Computed values

At the r2SCAN+rVV10 level, tetragonal Ba$_{5}$PdSe$_{4}$ in I4/mmm, tetragonal shows a unit cell volume (20 atoms) of 711.6 Å³.
At the LDA level, hexagonal BN in P6$_{3}$/mmc, hexagonal shows a unit cell volume of 21.01 Å³ and a number of formula units Z of 2.
According to LDA, Ti3AlC in Pm-3m has a unit cell volume of 69.21 Å³ and a number of atoms in the cell of 5.
At the PET-OMAD-S (machine-learned potential) level, cubic TiTaRe$_{4}$ in F$\bar{4}$3m, cubic shows a unit cell volume of 383.4 Å³, a number of atoms in the cell of 24 and a volume per atom of 15.98 Å³.
According to PBEsol, tetragonal Sn$_{4}$PbTe$_{5}$ in I4/mmm, tetragonal has a unit cell volume (20 atoms) of 631.3 Å³.
At the r²SCAN level, tetragonal InAg$_{6}$Al in P4/mmm, tetragonal shows a unit cell volume (8 atoms) of 140.3 Å³ and a volume per atom of 17.54 Å³.
According to HSE06, cubic LaPo in Fm$\bar{3}$m, cubic has a unit cell volume of 288.6 Å³ and a number of atoms in the cell of 8.
At the GFN1-xTB (tight binding) level, delta-VN shows a unit cell volume (8 atoms) of 66.66 Å³.
At the r²SCAN level, SrIrFe in Imma shows a unit cell volume (12 atoms) of 225.7 Å³ and a volume per atom of 18.81 Å³.
According to PET-OMAD-S (machine-learned potential), tetragonal ScTe in P4/nmm, tetragonal has a unit cell volume of 96.07 Å³ and a number of atoms in the cell of 4.
According to PET-OMat-S (machine-learned potential), tetragonal Nb$_{7}$Ge in I4/mmm, tetragonal has a unit cell volume (16 atoms) of 288.4 Å³ and a volume per atom of 18.03 Å³.
At the PBEsol level, orthorhombic Rb$_{2}$LiVS$_{4}$ in Fddd, orthorhombic shows a unit cell volume (Z = 8) of 1730 Å³ and a volume per atom of 27.04 Å³.
According to r²SCAN, trigonal MgCo$_{3}$Zn$_{2}$ in P3m1, trigonal has a unit cell volume of 958.3 Å³ and a number of atoms in the cell of 72.
At the r2SCAN+rVV10 level, Ba3BiO in Pm-3m shows a unit cell volume (5 atoms) of 158.5 Å³.
At the r²SCAN level, BaBi6O4(PO4)4 in P-1 shows a unit cell volume (31 atoms) of 435.6 Å³ and a volume per atom of 14.05 Å³.
At the HSE06 level, orthorhombic Sc$_{3}$CoPd$_{2}$Ag$_{3}$Zn$_{3}$ in Imm2, orthorhombic shows a unit cell volume (24 atoms) of 401.6 Å³.
At the r²SCAN level, tetragonal Li$_{2}$CeMoN$_{4}$ in I$\bar{4}$2m, tetragonal shows a unit cell volume of 189.1 Å³ and a number of formula units Z of 2.
According to r²SCAN, monoclinic CaHf$_{2}$ZrN$_{4}$ in P2/m, monoclinic has a unit cell volume (8 atoms) of 97.92 Å³.
At the PET-OMat-S (machine-learned potential) level, CuNi5B6 in Cm shows a unit cell volume (Z = 2) of 215.0 Å³.
According to r2SCAN+U, orthorhombic CuFeCrO$_{4}$ in Imma, orthorhombic has a unit cell volume of 291.2 Å³, a number of formula units Z of 4 and a volume per atom of 10.40 Å³.
At the LDA level, rutile-type CrO$_{2}$ shows a unit cell volume of 54.12 Å³, a number of atoms in the cell of 6 and a volume per atom of 9.020 Å³.
According to PET-MAD-S 1.6 (machine-learned potential), tetragonal BaRh$_{2}$Ge$_{2}$ in I4/mmm, tetragonal has a unit cell volume of 216.7 Å³ and a number of formula units Z of 2.
At the PET-OMat-S (machine-learned potential) level, tetragonal GeSnTe$_{2}$ in P4/mmm, tetragonal shows a unit cell volume of 120.2 Å³ and a number of formula units Z of 1.
At the r²SCAN level, monoclinic CuFeO(PO$_{4}$) in C2/c, monoclinic shows a unit cell volume of 344.3 Å³, a number of atoms in the cell of 32 and a volume per atom of 10.76 Å³.